Ti$_3$Sn (Pm$\bar{3}$n, No. 223), double counting: fixed, bands: pbesol, kelvin: 600; PBEsol+DMFT at 600 K with a fixed double counting; magnetic ions' share of the states at the poorer edge of the gap by DMFT, taken as 0 if there is no gap or a wide band sets it 0.00 %; electronic heat capacity coefficient by DMFT 22.0 mJ/(mol K²)
Ta$_3$VMo (C2/m, No. 12); r²SCAN; energy above hull 48 meV/atom; cohesive energy 6.93 eV/atom; states at Fermi level 0.80 per eV per atom; unenhanced Sommerfeld coefficient 9.50 mJ/(mol K²); density 13.67 g/cm³; formation energy with spin-orbit coupling -0.098 eV/atom
MoIr$_3$ (I4/mmm, No. 139); PBEsol+DMFT; electronic heat capacity coefficient γ 8.372 mJ/(mol K²)
Y$_2$RuPd$_3$Si$_4$ (P$\bar{4}$m2, No. 115); r²SCAN; energy above hull 5 meV/atom; cohesive energy 5.52 eV/atom; states at Fermi level 0.37 per eV per atom; unenhanced Sommerfeld coefficient 8.8 mJ/(mol K²); density 7.06 g/cm³
hexagonal SrPt₃ZnB (P6/mmm); r²SCAN; energy above hull 0.0 meV/atom; cohesive energy 5.23 eV/atom; states at Fermi level 0.28 per eV per atom; unenhanced Sommerfeld coefficient 4.02 mJ/(mol K²); density 12.67 g/cm³; formation energy with spin-orbit coupling -0.783 eV/atom
CuNi$_5$Se$_8$ (F$\bar{4}$3m, No. 216); r²SCAN; energy above hull 4 meV/atom; cohesive energy 3.73 eV/atom; states at Fermi level 0.51 per eV per atom; unenhanced Sommerfeld coefficient 16.8 mJ/(mol K²); density 6.53 g/cm³
V$_4$Cr$_3$ (Cm, No. 8); r²SCAN; energy above hull 42 meV/atom; cohesive energy 4.12 eV/atom; states at Fermi level 1.06 per eV per atom; unenhanced Sommerfeld coefficient 17.43 mJ/(mol K²); density 6.73 g/cm³
TiV$_3$Al$_2$ (P4/nmm, No. 129); r²SCAN; energy above hull 85 meV/atom; cohesive energy 4.56 eV/atom; states at Fermi level 0.52 per eV per atom; unenhanced Sommerfeld coefficient 7.38 mJ/(mol K²); density 4.67 g/cm³
ZrTi$_5$Sn$_3$ (P6$_3$/mcm, No. 193); r²SCAN; energy above hull 34 meV/atom; cohesive energy 4.73 eV/atom; states at Fermi level 0.10 per eV per atom; unenhanced Sommerfeld coefficient 2.07 mJ/(mol K²); density 6.70 g/cm³; formation energy with spin-orbit coupling -0.406 eV/atom
Cr$_2$TaZrC$_4$ (P2/m, No. 10), constrained to the Cr$_2$TaNbC$_4$ lattice; PBEsol+DMFT; electronic heat capacity coefficient γ 37.888 mJ/(mol K²)
Co$_3$Pt$_2$Al$_3$ (R$\bar{3}$m, No. 166); PBEsol+DMFT; electronic heat capacity coefficient γ 148.80 mJ/(mol K²)
FeB4O7 (P21/m); r²SCAN+U; vibrational entropy (50 K) 2 J/(mol K); vibrational entropy (100 K) 16 J/(mol K); vibrational entropy (200 K) 59 J/(mol K); vibrational entropy (298 K) 108 J/(mol K); vibrational entropy (600 K) 246 J/(mol K); vibrational entropy (1000 K) 379 J/(mol K)
LaPdSi (P6$_3$/mmc, No. 194); PBEsol+DMFT; electronic heat capacity coefficient γ 5.181 mJ/(mol K²)
YPd$_2$In (P6$_3$/mmc, No. 194); r²SCAN; energy above hull 0.0 meV/atom; cohesive energy 4.56 eV/atom; states at Fermi level 0.58 per eV per atom; unenhanced Sommerfeld coefficient 5.44 mJ/(mol K²); density 8.56 g/cm³
Sr2PtAg (Amm2); r²SCAN; energy above hull 18 meV/atom; cohesive energy 3.64 eV/atom; states at Fermi level 0.41 per eV per atom; unenhanced Sommerfeld coefficient 3.88 mJ/(mol K²); density 6.96 g/cm³; formation energy with spin-orbit coupling -0.570 eV/atom
Gd$_2$YN$_3$ (P$\bar{3}$m1, No. 164); r²SCAN; energy above hull 3 meV/atom; cohesive energy 6.26 eV/atom; states at Fermi level 0.016 per eV per atom; unenhanced Sommerfeld coefficient 0.24 mJ/(mol K²); density 8.14 g/cm³
C49-TiSi$_2$; r²SCAN; vibrational entropy (50 K) 1.2 J/(mol K); vibrational entropy (100 K) 9.3 J/(mol K); vibrational entropy (200 K) 35.4 J/(mol K); vibrational entropy (298 K) 58.5 J/(mol K); vibrational entropy (600 K) 106.2 J/(mol K); vibrational entropy (1000 K) 143.4 J/(mol K); vs measured: TiSi2 (Fddd): standard entropy 61.1 J/(mol K) (298.15 K)
La$_2$PdGa (P4/mmm, No. 123); PBEsol+DMFT; electronic heat capacity coefficient γ 5.480 mJ/(mol K²)
Sc$_3$In$_2$YN$_6$ (P2/m, No. 10); PET-OMAD-S (machine-learned potential); lowest optical phonon at the zone centre (negative if imaginary) 123.2 cm⁻¹; mean linear thermal expansion coefficient at 300 K 10.09 10⁻⁶/K; mean Grüneisen parameter at 300 K 2.020; heat capacity at constant pressure at 300 K 246.7 J/(mol K); entropy at 298.15 K 245.0 J/(mol K)
Zr$_4$Ag (C2/m, No. 12); r²SCAN; energy above hull 73 meV/atom; cohesive energy 5.11 eV/atom; states at Fermi level 1.05 per eV per atom; unenhanced Sommerfeld coefficient 12.40 mJ/(mol K²); density 7.14 g/cm³
Au$_4$Zn$_5$ (C2/m, No. 12); r²SCAN; energy above hull 27 meV/atom; cohesive energy 2.53 eV/atom; states at Fermi level 0.25 per eV per atom; unenhanced Sommerfeld coefficient 5.22 mJ/(mol K²); density 13.24 g/cm³; formation energy with spin-orbit coupling -0.205 eV/atom
LaIn3 (Pm-3m); r²SCAN; vibrational entropy (50 K) 36.0 J/(mol K); vibrational entropy (100 K) 87.6 J/(mol K); vibrational entropy (200 K) 151.2 J/(mol K); vibrational entropy (298 K) 190.0 J/(mol K); vibrational entropy (600 K) 259.2 J/(mol K); vibrational entropy (1000 K) 310.0 J/(mol K)
Y$_4$Co$_2$Cu (Cm, No. 8); r²SCAN; energy above hull 101 meV/atom; cohesive energy 4.30 eV/atom; states at Fermi level 0.61 per eV per atom; unenhanced Sommerfeld coefficient 10.01 mJ/(mol K²); density 5.43 g/cm³
Ti3Cu4Al2 (P-3m1); r²SCAN; energy above hull 27 meV/atom; cohesive energy 4.38 eV/atom; states at Fermi level 0.32 per eV per atom; unenhanced Sommerfeld coefficient 6.84 mJ/(mol K²); density 5.99 g/cm³
Zr$_3$Pd$_2$Cu (P4/mmm, No. 123); r²SCAN; energy above hull 85 meV/atom; cohesive energy 5.29 eV/atom; states at Fermi level 1.05 per eV per atom; unenhanced Sommerfeld coefficient 14.82 mJ/(mol K²); density 8.41 g/cm³
YbAl$_2$C$_2$ (P$\bar{3}$m1, No. 164); r²SCAN; energy above hull 0.0 meV/atom; cohesive energy 5.30 eV/atom; states at Fermi level 0.55 per eV per atom; unenhanced Sommerfeld coefficient 6.50 mJ/(mol K²); density 6.60 g/cm³; formation energy with spin-orbit coupling -0.424 eV/atom
YSc2 (Cmcm); r²SCAN; energy above hull 40 meV/atom; cohesive energy 4.02 eV/atom; states at Fermi level 0.88 per eV per atom; unenhanced Sommerfeld coefficient 6.24 mJ/(mol K²); density 3.56 g/cm³
Sr$_2$Ir$_3$ZnSb$_4$ (P$\bar{4}$m2, No. 115); r²SCAN; energy above hull 99 meV/atom; cohesive energy 4.22 eV/atom; states at Fermi level 0.43 per eV per atom; unenhanced Sommerfeld coefficient 10.2 mJ/(mol K²); density 9.55 g/cm³; formation energy with spin-orbit coupling -0.539 eV/atom
LaCuSi (P63/mmc); r²SCAN, harmonic, at constant volume; harmonic heat capacity at 298 K by r2SCAN 70.5 J/(mol K)
Ca$_3$Ga$_2$Si$_3$ (Cmcm, No. 63); r²SCAN; energy above hull 81 meV/atom; cohesive energy 3.71 eV/atom; states at Fermi level 0.42 per eV per atom; unenhanced Sommerfeld coefficient 7.84 mJ/(mol K²); density 3.23 g/cm³
LaIrIn$_4$Ga (P4/mmm, No. 123); r²SCAN; energy above hull 54 meV/atom; cohesive energy 3.86 eV/atom; states at Fermi level 0.32 per eV per atom; unenhanced Sommerfeld coefficient 5.32 mJ/(mol K²); density 8.70 g/cm³; formation energy with spin-orbit coupling -0.503 eV/atom
BaNi$_2$Si (Pmmn, No. 59); r²SCAN; energy above hull 0.0 meV/atom; cohesive energy 4.47 eV/atom; states at Fermi level 0.41 per eV per atom; unenhanced Sommerfeld coefficient 3.84 mJ/(mol K²); density 5.95 g/cm³